DFT results

Crystal	Symmetry	System	Theory	Result	expt.
cubic PbBaO3	Pm-3m, #221	-	r²SCAN	Im ε_inter at ħω = 3 eV 1.6; Im ε_inter at ħω = 5 eV 4.7	-
ringwoodite (Mg2SiO4)	-	magnesium vacancy defect	r2SCAN with HSE06 band edges	luminescence band width at 300 K for capture of an electron by the defect with charge -1 0.82 eV	-
AuRhTa	Imm2, #44	-	r²SCAN	ΔHf -0.40 eV/atom	-
MnCu4Au	Pmmm	-	r²SCAN	orbital-resolved DOS at EF for Mn 3d (eV⁻¹ per Mn atom) 0.40; orbital-resolved DOS at EF for Cu 3d (eV⁻¹ per Cu atom) 0.088; orbital-resolved DOS at EF for Au 5d (eV⁻¹ per Au atom) 0.097	-
Pt2Y3La2	P-1, #2	-	vdW-DF-cx	density of states within about 0.4 eV of the Fermi energy 1.108 states/eV per atom	-
La4K5Si4O16F	I-4, #82	at 600 K	r²SCAN	κL along a in a single 100 nm grain 1.1 W m-1 K-1; lattice thermal conductivity along the b axis within a single 100 nm grain 1.1 W m-1 K-1; phonon thermal conductivity in the c direction inside one 100 nm grain 1.2 W m-1 K-1	-
ZrTi2C2	R-3m	-	r²SCAN	ΔHf -0.80 eV/atom	-
Ca3IBr5	Cmmm, #65	-	r2SCAN+rVV10	electric field gradient Vzz at I -16.0 ×10²¹ V/m²; asymmetry parameter of the electric field gradient at I 0.86; absolute value of eQV_zz/h at the iodine nucleus 266 MHz; highest nuclear quadrupole resonance frequency of iodine 71.9 MHz	-
cubic La2O3	-	-	optB86b-vdW	ΔHf -3.59 eV/atom	La2O3 (A-type, P-3m1): formation enthalpy -1793.7 kJ/mol (298 K)
La2BaSe4	Pnma, #62	at 600 K	r2SCAN+rVV10	phonon frequency below which 50% of the heat is carried for a grain size of 100 nm 45 cm-1; phonon frequency below which 90% of the heat is carried for a grain size of 100 nm 104 cm-1	-
MnYB2	Pnma, #62	-	r²SCAN	ΔHf -0.47 eV/atom	-
Cr3Fe2Si2	R3m	-	r²SCAN	Curie temperature TC 992 K; magnetic ordering temperature in the mean-field approximation 1720 K; Curie–Weiss θ -2010 K; spin wave (SW) bandwidth WSW 880 meV	-
HfVInN	P-3m1	-	GGA-PBEsol	C33 259.4 GPa; C44 94.39 GPa; isotropic Poisson ratio (VRH) 0.270; polycrystalline P-wave velocity 5.155 km s⁻¹; shear sound speed (polycrystalline) 2.894 km s⁻¹; ΘD (elastic) 391.2 K	-
In4As2NP	Cm, #8	+1% uniaxial strain along [001]	LDA	calculated band gap 0.00 eV	-
Ba3SiO5(100)	I4/mcm, #140	-	r²SCAN	γ_surf 0.78 J m⁻²	-
SnAg4SiS2Te4	Cm, #8	-	r²SCAN	calculated band gap 0.21 eV	-
CoFe2	Cmmm, #65	-	r²SCAN	elastic constant C11 362 GPa; elastic constant C12 146 GPa; elastic constant C13 89.0 GPa; elastic constant C22 297 GPa; elastic constant C23 144 GPa; elastic constant C33 356 GPa	-
Nb2SrO5	P2/m, #10	-	r²SCAN	net magnetization 0.00 μB/atom	-
Tl3Ba2PaO6	C2/m	-	r²SCAN	valence-band separation Ev1 − Ev2 0.27 eV	-
LiSmEu2O4	Pnma	at 600 K	r²SCAN	phonon frequency below which 50% of the heat is carried for a grain size of 100 nm 56 cm-1; phonon frequency below which 90% of the heat is carried for a grain size of 100 nm 166 cm-1	-
interfacial P-site Bi in the In0.5Al0.5P/In0.5Ga0.5P(001) heterostructure	-	0.78×10¹⁴ per cm²	r²SCAN	interfacial segregation energy relative to bulk In0.5Ga0.5P 0.00 eV; interfacial segregation energy relative to bulk In0.5Al0.5P -0.22 eV; shift of the VBO and CBO (In0.5Al0.5P − In0.5Ga0.5P) 0.00 eV	-
BiPd6Se2	I4mm, #107	-	r²SCAN	intraband plasma frequency 3.52 eV; vF,rms 3.75 ×10⁵ m/s; product of electrical resistivity ρ and carrier mean free path λ 15.9 ×10⁻¹⁶ Ω m²; minimum unscreened plasma frequency 1.38 eV; largest intraband plasma frequency 4.20 eV; resistivity–mean free path product along the best axis 11.4 ×10⁻¹⁶ Ω m²	-
PdAsSe	P213, #198	-	r²SCAN	unscreened plasma energy ħω_pl 3.6 eV; vF,rms 0.39 ×10⁶ m/s; density of states at the Fermi level for both spins 0.64 per eV per atom; electron–phonon coupling constant λ 0.49; electron–phonon transport coupling constant λtr 0.49; phonon energy at which the cumulative transport electron-phonon coupling reaches half its total 16 meV	-
chalcopyrite SnZnAs2	I-42d, #122	-	HSE06	calculated band gap 0.72 eV	band gap 0.7 eV